Ba5SrO6 (Cmmm); DFT-HSE06; unit cell volume (24 atoms) 493.0 Å³
NbReS2Se2 (Cm); rev-vdW-DF2; unit cell volume (12 atoms) 236.9 Å³
CsCl-type CoFe; DFT-PBEsol; cell volume 22.17 Å³; number of atoms in the cell 2; volume per atom 11.09 Å³
FeIr2Sn3 (Cmmm); DFT-PBEsol; cell volume (12 atoms) 225.9 Å³
Cd2ZnS2Te (I-4m2); SevenNet-l3i5 (machine-learned potential); conventional cell volume (Z = 2) 324.0 Å³; volume per atom 27.00 Å³
TiCo6Ge6 (P6/mmm); DFT-PBEsol; conventional cell volume (Z = 1) 162.9 Å³
Pd2In3 (P-3m1); PET-MAD (a learned potential that was trained on r²SCAN), at its own relaxed structure and not DFT's; unit cell volume 99.65 Å³; number of atoms in the cell 5; volume per atom 19.93 Å³
In2CuMnS4 (Fmm2); DFT-PBEsol; volume of the unit cell (32 atoms) 700.0 Å³
Sr2Pt4Zn3Ga (P-4m2); DFT-r2SCAN; unit cell volume (Z = 1) 194.7 Å³; volume per atom 19.47 Å³
CrPt3 (P63/mmc); DFT-PBEsol; unit cell volume (Z = 2) 114.9 Å³; volume per atom 14.36 Å³
YSc4Pt5 (P4/mmm); DFT-r2SCAN; unit cell volume 184.4 Å³; number of atoms in the cell 10
SrZnO2 (strontium zinc oxide) (R-3m); rigid-ion Morse (force field) (remark: doubtful: it relaxed to a cell whose proportions differ from the given one's by over 8%); unit cell volume (hexagonal axes, Z = 3) 235.8 Å³; volume per atom 19.65 Å³
SrCaCdAsSb (Cmc21); MS0; cell volume (20 atoms) 594.1 Å³
Ba2LuBiO6 (Fm-3m); r²SCANh+SOC; volume of the unit cell 615.6 Å³; number of atoms in the cell 40
Ta2NbSb (P42/mmc); DFT-r2SCAN; unit cell volume 146.6 Å³; number of atoms in the cell 8; volume per atom 18.33 Å³
Cd2OSe (I-42d); MACE-MPA-0 (machine-learned potential); unit-cell volume (16 atoms) 356.0 Å³